Computed values

Formula	Space group	Case	Functional	Remark	Result
orthorhombic ScTiB4	Immm, orthorhombic	-	DFT-r2SCAN	-	closest B–B contact distance 1.78 Å; distance between the nearest scandium and boron atoms 2.45 Å; distance between the nearest titanium and boron atoms 2.45 Å
R32 Ni3Se2(11-20) on I-42d ZnGeAs2(101)	-	-	r2SCAN+rVV10	-	shortest nearest-neighbor distance across the interface 2.26 Å; interfacial dipole -0.316 eV
orthorhombic OF2 (oxygen difluoride)	Imm2, orthorhombic	-	r2SCAN+rVV10	-	theoretical minimum direct band gap 2.87 eV
orthorhombic WTeO6	Cmmm, orthorhombic	+1.6% (100) biaxial strain, out-of-plane dimension fixed	DFT-r2SCAN	-	electron effective mass m* 0.36 m_e
In-Si-Sn-W-O glass (cation ratio In:Si:Sn:W = 76:13:6:5)	-	-	r2SCAN+rVV10	a learned potential made the glass	harmonic vibrational heat capacity per unit mass at 100 K 0.169 kJ/(kg K); harmonic vibrational heat capacity per unit mass at 150 K 0.243 kJ/(kg K); harmonic vibrational heat capacity per unit mass at 200 K 0.301 kJ/(kg K); harmonic vibrational heat capacity per unit mass at 250 K 0.344 kJ/(kg K); harmonic vibrational heat capacity per unit mass at room temperature 0.376 kJ/(kg K); harmonic vibrational heat capacity per unit mass at 400 K 0.418 kJ/(kg K)
orthorhombic CsErZnSe3	Cmcm, orthorhombic	-	r2SCAN+rVV10	-	per-axis rms displacement of Cs atoms from equilibrium at 0 K 0.049 Å; per-axis rms displacement of Er atoms from equilibrium at 0 K 0.036 Å; per-axis rms displacement of Zn atoms from equilibrium at 0 K 0.048 Å; per-axis rms displacement of Se atoms from equilibrium at 0 K 0.043 Å
tetragonal SrCu2Te2	I4/mmm, tetragonal	+1.2% uniaxial deformation along [100]	DFT-r2SCAN	-	frequency of the lowest Γ-point optical mode (negative values denote imaginary frequencies) 10.21 1/cm
glassy Fe-P-V-C (15 at.% P, 11.2 at.% V and 10 at.% C, balance Fe)	-	-	DFT-r2SCAN	a learned potential made the glass; this method failed its lab check	vibrational contribution to the thermal conductivity at room temperature 0.81 W/m-K
orthorhombic Pd3Ge2	Cmcm, orthorhombic	-	DFT-r2SCAN	-	average volume per atom 15.8 Å³ per atom
CuZnGaSe3	Cm	-	DFT-r2SCAN	-	bulk-to-shear modulus ratio 2.19; longitudinal sound velocity 4.46 km/s; shear-wave speed cs 2.38 km/s; mean sound speed 2.66 km/s; characteristic Debye temperature Θ 282 K; κ_min 0.65 W/m-K
monoclinic La4PtO7	C2/m, monoclinic	-	DFT-r2SCAN	-	average volume per atom 15.6 Å³ per atom
orthorhombic Li3Ta2NbCo3Al3	Imm2, orthorhombic	-	DFT-HSE06	-	theoretical bandgap energy 1.26 eV